Computed values

Formula; Space group; System; Theory; Result
(001)-oriented AgB₄O₆F surface; C2, monoclinic; outermost layer O, subsurface BO, from the bulk band edges; HSE06; surface electron affinity 1.85 eV
film of cubic TiNiSn(110) on trigonal BaMg₂Sb₂(0001); -; -; r2SCAN+rVV10; "work of separation 1.57 J/m²; shortest distance across 2.44 Å; interface dipole 1.02 eV"